Calculated properties

According to PBEsol, Cu2GeS3 (copper germanium sulphide) (Cm) has a unit cell volume of 215.7 Å³ and a number of atoms in the cell of 12.
According to r2SCAN, Sc2CoNi2 (Immm) has a unit cell volume of 152.5 Å³ and a number of atoms in the cell of 10.
At the r2SCAN level, LaCrC2 (Pnma) shows a unit cell volume (16 atoms) of 231.5 Å³.
At the r2SCAN+D3(BJ) level, rock-salt GeC (Fm-3m) shows a unit cell volume of 80.98 Å³ and a number of atoms in the cell of 8.
At the r2SCAN level, VRu2Zn (Fm-3m) shows a unit cell volume of 211.9 Å³ and a number of formula units Z of 4.
According to r2SCAN, cryolite-type Na3LuF6 has a unit cell volume (Z = 2) of 274.4 Å³.
At the HSE06 level, Gd8W9Mo3O48 (R3) shows a unit cell volume (hexagonal axes, 204 atoms) of 4733 Å³.
According to r2SCAN+SOC, BaAu2P4 (I4/mmm) has a unit cell volume (Z = 2) of 302.1 Å³.
According to r2SCAN, BeAg2GeS4 (I-42m) has a unit cell volume of 315.6 Å³ and a number of atoms in the cell of 16.
At the r2SCAN level, BaPb(AsO4)2 (P321) shows a unit cell volume (Z = 1) of 184.4 Å³.
At the CHGNet 0.3.0 (machine-learned potential) level, CSi2 (C2/m) shows a unit cell volume of 159.3 Å³ and a number of formula units Z of 4.
According to r2SCAN+rVV10, Sn3Bi2 (R-3m) has a unit cell volume (hexagonal axes) of 1083 Å³, a number of atoms in the cell of 30 and a volume per atom of 36.09 Å³.
At the r2SCAN level, Pd3Ag2 (P4/mmm) shows a unit cell volume (Z = 2) of 157.7 Å³.
According to r2SCAN+rVV10, GaSnTaO6 (P312) has a unit cell volume of 97.65 Å³ and a number of atoms in the cell of 9.
At the r2SCAN level, LiV3O4 (I4132) shows a unit cell volume (Z = 8) of 589.4 Å³.
At the PET-OMAD-S (machine-learned potential) level, LiI (P63mc) shows a unit cell volume (Z = 2) of 127.1 Å³ and a volume per atom of 31.78 Å³.
According to PET-OMAD-S (machine-learned potential), TaTi3C2N2 (P3m1) has a unit cell volume of 82.43 Å³ and a number of atoms in the cell of 8.
At the PBEsol level, Hf3Rh2NiGa3 (P-62m) shows a unit cell volume of 142.9 Å³ and a number of formula units Z of 1.
According to PET-OMat-S (machine-learned potential), CoSn4 (P4/nbm) has a unit cell volume of 230.2 Å³ and a number of atoms in the cell of 10.
According to r2SCAN, CsAgMoS4 (F-43m) has a unit cell volume (28 atoms) of 1229 Å³.
According to OFR2, 1:2 ordered perovskite barium calcium tantalate has a unit cell volume (15 atoms) of 217.9 Å³ and a volume per atom of 14.53 Å³.
According to PET-OMAD-S (machine-learned potential), Sc4InGaN6 (Cm) has a unit cell volume of 266.6 Å³ and a number of atoms in the cell of 24.
At the PBEsol level, YScGa2 (Amm2) shows a unit cell volume of 170.7 Å³ and a number of formula units Z of 2.
According to r2SCAN, Zr3Co3NiSn3 (P3m1) has a unit cell volume (10 atoms) of 175.7 Å³.
At the GFN1-xTB (tight binding) level, In7N5As2 (R3m) shows a unit cell volume (hexagonal axes, Z = 3) of 799.0 Å³ and a volume per atom of 19.02 Å³.
According to PBE, Ag3SrNb3O10 (Fmm2) has a unit cell volume of 964.2 Å³, a number of formula units Z of 4 and a volume per atom of 14.18 Å³.
At the Stillinger-Weber (force field) level, Zn6SSe3Te2 (P3m1) shows a unit cell volume (12 atoms) of 291.8 Å³.
According to PBEsol, LiPd6Cd (P4/mmm) has a unit cell volume (8 atoms) of 117.7 Å³.
According to PBE+D3(BJ), ZnSnO2 (P4mm) has a unit cell volume (Z = 1) of 67.09 Å³ and a volume per atom of 16.77 Å³.
According to r2SCAN, Sr2Zn4InGe3 (P-4m2) has a unit cell volume (Z = 1) of 209.6 Å³.
According to r2SCAN, Na2SnTaN3 (P63mc) has a unit cell volume (Z = 2) of 195.6 Å³ and a volume per atom of 13.97 Å³.
According to PBEsol, ordered In0.25Ga0.75Sb (Pmm2) has a unit cell volume of 240.1 Å³ and a number of atoms in the cell of 8.